Simulation summary

When Ga3 In1 Se4 (space group P2/m) is calculated with PET-MAD-S 1.6+D3(BJ) (machine-learned potential), the unit cell volume is 411.1 Å³, the number of formula units Z is 2 and the volume per atom is 25.70 Å³.